First-principles data

film of Pb(111) on BN(0001) (layered boron nitride type) / r²SCAN+rVV10 with HSE06 band edges / electron Schottky barrier: 2.51 eV
single-layer PtSe₂ contacted by As(0001) / r²SCAN+rVV10 with HSE06 band edges (remark: this method failed a lab check: a barrier's change between two contacts, against spectra) / electron Schottky barrier: 0.361 eV / hole Schottky barrier: 1.38 eV